Calculated properties

Calculations on LiAg2NbSe4 (P-42m) with GGA-PBEsol yield a bulk modulus K of 18 GPa. With HSE06 hybrid DFT, we obtain for V2Tl (I4/mmm) a bulk modulus K of 149 GPa. Calculations on CrAsSe (Pca2_1) with r2SCAN meta-GGA yield a bulk modulus K of 90 GPa. Calculations on RbNa2Au3As2 (R-3m) with r2SCAN+rVV10 yield a bulk modulus K of 36 GPa. Calculations on PdSrO3 (P6_3mc) with r2SCAN meta-GGA yield a bulk modulus K of 71 GPa. Calculations on RuSiTe4 (P2_1/c) (superlattice with a 1 + 1 repeat) with PET-OMat-S (machine-learned potential) yield a bulk modulus K of 58 GPa. Calculations on ScHgIO6 (P-31c) with r2SCAN+D4 yield a bulk modulus K of 114 GPa. Calculations on PtAuO2 (P2/m) with vdW-DF2 yield a bulk modulus K of 71 GPa. Calculations on Cu5ZrSc4 (P4/mmm) with r2SCAN meta-GGA yield a bulk modulus K of 101 GPa. Calculations on Sr3Te2Br2 (I2_13) with r2SCAN+rVV10 yield a bulk modulus K of 20 GPa. With r2SCAN meta-GGA, we obtain for Sn3Ca (Pm-3m) a bulk modulus K of 50 GPa. With r2SCAN meta-GGA, we obtain for CuPd3Mg4 (R-3m) a bulk modulus K of 96 GPa.